CuAl2-type dimanganese boride | DFT-r2SCAN | net magnetization μ₀M with unconstrained spin directions 0.00 T | energy gain of the most stable spin configuration, collinear or otherwise, over ferromagnetic alignment 365 meV per magnetic atom
Sr3MnAsF5 (R3m) | r2SCAN+U | net magnetization μ₀M with unconstrained spin directions 0.00 T | energy gain of the most stable spin configuration, collinear or otherwise, over ferromagnetic alignment 96 meV per magnetic atom